First-principles data

With DFT (r2SCAN), we obtain for Ti₂Fe₄Al₃ (P3̄m1, #164) a magnetization of 0.10 T and a spin polarisation at the Fermi level of 97 %.
With DFT (r2SCAN), we obtain for ZrTi₄Mn₅ (P4/mmm, #123) a magnetization of 0.56 T and a spin polarisation at the Fermi level of -59 %.
Calculations on TlNpSn₂Cl₈ (P1̄, #2) with r2SCAN+rVV10 yield a magnetization of 0.13 T.
With r2SCAN+rVV10, we obtain for Ba₂MnInTe₅ (Cmc2₁, #36) a magnetization of 0.15 T and a spin polarisation at the Fermi level of 93 %.
With DFT (r2SCAN), we obtain for VPd₅P (P4/mmm, #123) a magnetization of 0.24 T and a spin polarisation at the Fermi level of 58 %.
With DFT (r2SCAN), we obtain for SrBi15Ti12O48 (P1) a magnetization of 0.012 T.